* Ag2SnSb2 (R-3m), on the lattice of Au2SnSb2: PBEsol N(E) within ~0.2 eV of E_F 0.504 states/eV per atom